With r²SCAN, we obtain for Li<sub>3</sub>DyEr<sub>2</sub>S<sub>6</sub> (C2/m) (remark: 4f levels left out) a computed band gap of 2.38 eV.

Calculations on NaYMg2S4 (P-3m1) with r²SCAN yield a computed band gap of 2.91 eV.

With WC, we obtain for Ba2ZnF6 (P-3m1) a computed band gap of 5.76 eV.

With r2SCAN+U, we obtain for Ba<sub>2</sub>V<sub>3</sub>F<sub>10</sub> (C2/m) a computed band gap of 3.04 eV.

Calculations on Mg<sub>2</sub>CdHgTe<sub>4</sub> (I-4) with HSE06 yield a computed band gap of 1.92 eV.

Calculations on oxygen (O) (P4<sub>2</sub>/mnm) (at a pressure of 4.5 GPa) with QSGW yield a computed band gap of 8.07 eV.

With r²SCAN, we obtain for Sr<sub>2</sub>Ca(BO<sub>3</sub>)<sub>2</sub> (R-3m) a computed band gap of 4.18 eV.

With HSE06, we obtain for BaSrAgBi (F-43m) (+4.5% isotropic strain within the (111) plane) a computed band gap of 0.21 eV.

Calculations on brezinaite (Cr3S4) (C2/m) with HSE06 yield a computed band gap of 0.15 eV.

With r2SCAN+rVV10, we obtain for TlScZr2Se6 (R-3) a computed band gap of 0.94 eV.

With r²SCAN, we obtain for YRh3C (Pm-3m) a computed band gap of 0.00 eV.

With RS-DDH, we obtain for Ga2Al3P3As2 (Imm2) (at 3 GPa) a computed band gap of 2.06 eV.

Calculations on CrPd<sub>4</sub>Cu<sub>3</sub> (P4/mmm) with r²SCAN yield a computed band gap of 0.00 eV.

Calculations on TiTcPtGa (F-43m) with HSE06 yield a computed band gap of 0.37 eV.

Calculations on Li<sub>2</sub>Mn<sub>3</sub>TeO<sub>8</sub> (C2/c) with HSE06 yield a computed band gap of 2.01 eV.

With HSE06, we obtain for Cs<sub>2</sub>MgPbSe<sub>4</sub> (I-42m) a computed band gap of 2.10 eV.